DFT results

According to DFT (PBEsol), YPt6Sb (yttrium platinum antimonide) (P4/mmm) has a volume of the unit cell of 132.4 Å³, a number of formula units Z of 1 and a volume per atom of 16.55 Å³. At the r2SCAN meta-GGA level, Ti2Al4C5 (R-3m) shows a volume of the unit cell (hexagonal axes) of 360.7 Å³ and a number of atoms in the cell of 33.